Ga2Mn (P-1, #2) / r2SCAN / bulk modulus 73 GPa
CsHSe3 (P21) / HSE06 / bulk modulus 6 GPa
HgCdTe2 (P3m1) / r2SCAN+rVV10 / bulk modulus 43 GPa
MnSe5SnSr2 (Cmc2_1, #36) / r2SCAN+rVV10 / bulk modulus 39 GPa
hcp Ag (P63/mmc) / r2SCAN / bulk modulus 102 GPa; vs experimental value: Ag (fcc, Fm-3m): bulk modulus = 100 GPa
La2Pd3Si (Pmm2) / r2SCAN / bulk modulus 89 GPa
Mg2SSe (R-3m, #166) / r2SCAN+rVV10 / bulk modulus 74 GPa
BaCoMoP2 (I-4m2, #119) / r2SCAN / bulk modulus 86 GPa
GePV (P4/nmm, #129) / HSE06 / bulk modulus 168 GPa
Pd5Pt3V4 (C2, #5) / PET-OMat-S (machine-learned potential) / bulk modulus 199 GPa
SSc4SeTe4 (Pm, #6) / PET-OMAD-S+D3(BJ) (machine-learned potential) / bulk modulus 40 GPa
InPd4Pt (Cmmm, #65) / r2SCAN / bulk modulus 181 GPa
Ba6Pd2Ag (P-31m) / r2SCAN / bulk modulus 17 GPa
CaO6SnTi2 (Amm2, #38) / PET-OMAD-S (machine-learned potential) / bulk modulus 92 GPa
CuGaSe3Zn (C222, #21) / r2SCAN / bulk modulus 68 GPa
NdS3Tm (P2_1/m, #11) / r2SCAN / bulk modulus 84 GPa